According to r2SCAN+rVV10, AgPo4Rb2Ta (C2) has an energy above competing phases of 10 meV/atom.